Simulation summary

With PBEsol, we obtain for BaCa3S4 (Pm-3m) a crystal density of 3.172 g/cm3, an average nearest-neighbor distance ⟨dNN⟩ of 2.933 Å, an a-axis length of 5.867 Å, a mean interatomic distance between calcium and its 6 nearest neighbouring atoms of 2.933 Å and a mean interatomic distance between barium and its 6 nearest neighbouring atoms of 2.933 Å.
Calculations on monoclinic CrF2 (P2_1/c) with r2SCAN+U+rVV10 yield a crystal density of 3.88 g/cm3 and a formation energy ΔEcp relative to the most competing phases of 25 meV atom⁻¹. Measurements on CrF2 (P21/c) find a density of 3.79 g/cm³ (298 K).